Hf$_{2}$N$_{2}$S (P-3m1, No. 164), silicon replacing nitrogen (SiN) by HSE06 (remark: further charges may be stable) -> transition level ε(+3/+1) measured from the VBM 1.21 eV, transition level ε(+3/+1) measured down from the CBM 0.55 eV, transition level ε(+1/0) measured from the VBM 1.55 eV, transition level ε(+1/0) measured down from the CBM 0.21 eV, transition level ε(0/-1) measured from the VBM 1.65 eV, transition level ε(0/-1) measured down from the CBM 0.11 eV
Sr$_{3}$TeS$_{2}$ (Immm, No. 71), nitrogen replacing sulfur (NS) by HSE06 -> transition level ε(+1/0) measured from the VBM 0.33 eV, transition level ε(+1/0) measured down from the CBM 2.32 eV, transition level ε(0/-1) measured from the VBM 1.14 eV, transition level ε(0/-1) measured down from the CBM 1.51 eV
LiCuO (I4/mmm), N on O's site by r2SCAN with HSE06 band edges -> transition level ε(0/-1) measured from the VBM 1.18 eV, transition level ε(0/-1) measured down from the CBM 1.11 eV
SrLaInO$_{4}$ (Pca2$_{1}$, No. 29), fluorine replacing oxygen (FO), site 4a at 0.17 0.78 0.08 by r2SCAN with HSE06 band edges (remark: further charges may be stable) -> transition level ε(+1/-1) measured from the VBM 3.69 eV, transition level ε(+1/-1) measured down from the CBM 0.62 eV
SrCa$_{5}$S$_{6}$ (C2/m, No. 12), sulfur vacancy (VS), site 8j at 0.24 0.33 0.75 by DD-RSH-CAM (remark: further charges may be stable) -> transition level ε(+2/+1) measured from the VBM 2.23 eV, transition level ε(+2/+1) measured down from the CBM 2.00 eV, transition level ε(+1/0) measured from the VBM 3.32 eV, transition level ε(+1/0) measured down from the CBM 0.91 eV
HfZrO$_{4}$ (Pc, No. 7), lanthanum replacing zirconium neighboring scandium replacing hafnium (LaZr–ScHf), an ordered alloy by PBE0 -> transition level ε(0/-2) measured from the VBM 1.66 eV
MgZrN2 (I41/amd), Nb on Zr's site by HSE06 -> transition level ε(+1/0) measured from the VBM 1.60 eV, transition level ε(+1/0) measured down from the CBM 0.00 eV
In6TeO12 (R-3), interstitial O by r2SCAN with HSE06 band edges -> transition level ε(+2/+1) measured from the VBM 0.75 eV, transition level ε(+2/+1) measured down from the CBM 2.12 eV, transition level ε(+1/0) measured from the VBM 1.22 eV, transition level ε(+1/0) measured down from the CBM 1.65 eV, transition level ε(0/-2) measured from the VBM 2.66 eV
In$_{6}$MoO$_{12}$ (R-3, No. 148), niobium replacing molybdenum (NbMo) by HSE06 -> transition level ε(+1/-1) measured from the VBM 1.15 eV, transition level ε(+1/-1) measured down from the CBM 2.52 eV
orthorhombic-I ZrO2 (Pbca), N on O's site, site 8c at 0.0 0.02 0.74 by r2SCAN with HSE06 band edges (remark: further charges may be stable) -> transition level ε(+3/+2) measured from the VBM 1.54 eV, transition level ε(+3/+2) measured down from the CBM 3.83 eV
Pb2SmAl3O8 (Pn-3m, no. 224), point defect v_O, at (0.14, 0.14, 0.14) on a 8e lattice site by HSE06 (remark: The perfect crystal gains by a distortion that a defect or a carrier set off in another calculation, so it is probably unstable at 0 K, and these numbers are for the undistorted form; 4f levels left out) -> transition level ε(+2/+1) measured from the VBM 1.95 eV, transition level ε(+2/+1) measured down from the CBM 2.12 eV, transition level ε(+1/0) measured from the VBM 2.38 eV, transition level ε(+1/0) measured down from the CBM 1.69 eV, transition level ε(0/-1) measured from the VBM 3.91 eV, transition level ε(0/-1) measured down from the CBM 0.16 eV
4H-SiC (P63mc), Al on Si's site next to Ge on Si's site by HSE06 -> transition level ε(0/-1) measured from the VBM 0.21 eV, transition level ε(0/-1) measured down from the CBM 2.93 eV
C$_{10}$H$_{8}$N$_{6}$Se$_{2}$Zn (Cmce, No. 64), oxygen replacing nitrogen (ON), site 8f at 0 0.1 0.86 by r2SCAN+rVV10 with HSE06 band edges -> transition level ε(+1/0) measured from the VBM 2.10 eV, transition level ε(+1/0) measured down from the CBM 0.93 eV
Ag2In2Se3S (C2), Se vacancy, site 4c at 0.24 0.24 0.24 by r2SCAN+rVV10 with HSE06 band edges -> transition level ε(+2/0) measured from the VBM 0.12 eV, transition level ε(+2/0) measured down from the CBM 1.04 eV
CoGeTe (Pbca, No. 61), tellurium vacancy (VTe) by r2SCAN with HSE06 band edges -> transition level ε(+1/0) measured from the VBM 0.29 eV, transition level ε(+1/0) measured down from the CBM 0.51 eV
a-La$_{0.4}$O$_{0.6}$, oxygen interstitial ($\mathrm{O_{i}}$), mean over sites by HSE06 (remark: this method failed its lab check; a learned potential made the glass) -> transition level ε(0/-2) measured from the VBM 1.58 eV, transition level ε(0/-2) measured down from the CBM 3.15 eV